{"formula": "orthorhombic Ni₃BP", "sg": "#62", "xc": "r2SCAN meta-GGA", "unit-cell volume [Å³]": 200.4, "number of atoms in the cell": 20, "volume per atom [Å³]": 10.02}
{"formula": "trigonal YCuS₂", "sg": "#156", "xc": "r2SCAN meta-GGA", "unit cell volume [Å³]": 81.00, "number of formula units Z": 1, "volume per atom [Å³]": 20.25}